Crystal & Symmetry & Method & Result \\
\hline
CuI & P4/nmm & r2SCAN+rVV10 & conventional cell volume (4 atoms) 104.8 Å³; volume per atom 26.20 Å³ \\
La₂BiAlO₆ & I4/m, no. 87 & MACE-MPA-0+D3(BJ) (machine-learned potential) & unit-cell volume 271.1 Å³; number of atoms in the cell 20 \\
LaPd₈Pt₄ & I4/mmm, no. 139 & DFT (r2SCAN) & cell volume V (26 atoms) 436.3 Å³ \\
IrSiTe & Pbca & DFT (r2SCAN) & unit-cell volume (24 atoms) 460.3 Å³ \\
KOs2O6 & Fd-3m & DFT (PBE) & unit cell volume (Z = 8) 1056 Å³; volume per atom 14.67 Å³ \\
ordered Hg₀.₇₅Cd₀.₂₅Te & Pc, no. 7 & Stillinger-Weber (force field) & cell volume V 540.3 Å³; number of atoms in the cell 16 \\
KLaZr2O6 & Amm2 & SevenNet-l3i5+D3(BJ) (machine-learned potential) & unit-cell volume (20 atoms) 289.5 Å³ \\
Ga2Al3P3As2 & Cm & GFN1-xTB (tight binding) & unit cell volume 440.8 Å³; number of formula units Z 2; volume per atom 22.04 Å³ \\
Co₂Pb₃ & P4̄c2, no. 116 & SevenNet-0 (machine-learned potential) & volume of the unit cell 409.1 Å³; number of atoms in the cell 20; volume per atom 20.45 Å³ \\
Cs2CrO4 & Cmc21 & DFT (r2SCAN) & unit cell volume (28 atoms) 605.9 Å³ \\
AlB₂N₃ & Cm, no. 8 & DFT (LDA) & unit cell volume 212.5 Å³; number of atoms in the cell 24 \\
BP (boron monophosphide) & P6̄m2, no. 187 & DFT (LDA) & unit cell volume 61.79 Å³; number of atoms in the cell 4; volume per atom 15.45 Å³ \\
Mn₃Cu₂Ag₃ & Immm, no. 71 & DFT (r2SCAN) & volume of the unit cell 244.1 Å³; number of atoms in the cell 16 \\
LiScPtSi & F-43m & SevenNet-l3i5 (machine-learned potential) & unit cell volume (16 atoms) 241.1 Å³ \\
BiSbS₃ & C2/m, no. 12 & r2SCAN+D3(BJ) & cell volume V 516.6 Å³; number of formula units Z 4 \\
KSr₂AsI₂ & P6̄m2, no. 187 & DFT (PBEsol) & unit cell volume (6 atoms) 222.1 Å³ \\